* tetragonal praseodymium vanadate (I41/amd): r2SCAN κ_L,c(300 K) from DFT (r2SCAN) + phonon BTE 11.32 W/(m K)
* tetragonal K2Ti2Sb2O (I4/mmm), double counting: fixed, kelvin: 600: PBEsol+DMFT at 600 K with a fixed double counting magnetic-ion share of the DMFT DOS at the gap edge where that share is smaller (0 if gapless or if a wide band sets the gap) 0.0 %
* tetragonal RbClF (I4/mmm): r2SCAN volume 24.7 Å³ per atom
* tetragonal Pd2Cu3Hg4In (P4/mmm): PBEsol magnetic moment per atom 0.00 μ_B/atom
* orthorhombic NbPtB (Cmcm): r2SCAN mass per unit volume 13.06 g cm⁻³, atomisation energy per atom 6.87 eV per atom, DOS(E_F) 0.376 per eV per atom
* orthorhombic LiMg2In3 (Pmma): r2SCAN mass per unit volume 5.08 g cm⁻³, E_compound − E_competing phases 13 meV atom⁻¹, atomisation energy per atom 2.24 eV per atom, DOS(E_F) 0.30 per eV per atom
* CaCl2-type CaBr2 (Pnnm): PET-OMAD-S (machine-learned potential) lowest ω_opt(Γ) (< 0 if imaginary) 35.33 cm-1
* NaOH (C2/c): PBE mass per unit volume 1.94 g cm⁻³, atomisation energy per atom 3.46 eV per atom; vs experiment: NaOH (Cmcm): density = 2.03 g/cm³, cohesive energy = 999.75 kJ/mol (enthalpy of atomisation at 298.15 K)